{"compound": "Ti2Pd3Au", "space_group": "P4mm, tetragonal", "method": "DFT (r2SCAN)", "colour CIELAB (L*)": 76, "colour CIELAB (a*)": -1, "colour CIELAB (b*)": -1, "colour CIELAB (C*)": 2}